{"compound": "NbTa₉O₂₅", "space_group": "I-4", "method": "DFT (r2SCAN)", "atomisation energy per atom including spin-orbit effects [eV per atom]": 7.21}
{"compound": "SmSI-type HfNCl", "method": "r2SCAN+rVV10", "atomisation energy per atom including spin-orbit effects [eV per atom]": 6.33}
{"compound": "PtNb", "space_group": "Pmma", "method": "DFT (r2SCAN)", "atomisation energy per atom including spin-orbit effects [eV per atom]": 6.43}